Compound & Symmetry & Functional & Result \\
\hline
Co3NiAlSi3 & R3 & r²SCAN & mass per unit volume 6.61 g/cm^3; decomposition energy (negative if stable) 26 meV/atom; cohesive energy per atom 5.06 eV per atom; DOS at the Fermi level 0.12 per eV per atom \\
YSeS & P4/nmm & PBEsol & mass per unit volume 5.40 g/cm^3; DOS at the Fermi level 0.16 per eV per atom \\
CsLiZrSe3 & Cmcm & r²SCAN & mass per unit volume 4.68 g/cm^3; decomposition energy (negative if stable) 0 meV/atom; cohesive energy per atom 4.18 eV per atom \\
Cr2SbO6 & P-31c & r²SCAN & mass per unit volume 5.82 g/cm^3; decomposition energy (negative if stable) 125 meV/atom; cohesive energy per atom 4.86 eV per atom; DOS at the Fermi level 0.37 per eV per atom \\
SrRuZnP2 & P4/nmm & r²SCAN & mass per unit volume 5.41 g/cm^3; decomposition energy (negative if stable) 52 meV/atom; cohesive energy per atom 4.16 eV per atom; DOS at the Fermi level 0.25 per eV per atom \\
HfGeH & Cmcm & r²SCAN & mass per unit volume 10.42 g/cm^3; decomposition energy (negative if stable) 235 meV/atom; cohesive energy per atom 4.52 eV per atom; DOS at the Fermi level 0.36 per eV per atom \\
Pd2PtTe4 & R-3m & vdW-DF-cx & mass per unit volume 9.45 g/cm^3; DOS at the Fermi level 0.368 per eV per atom \\
LiBa5Nb4O15 & R-3m & r²SCAN & mass per unit volume 6.23 g/cm^3; decomposition energy (negative if stable) 2 meV/atom; cohesive energy per atom 6.34 eV per atom; DOS at the Fermi level 0.11 per eV per atom \\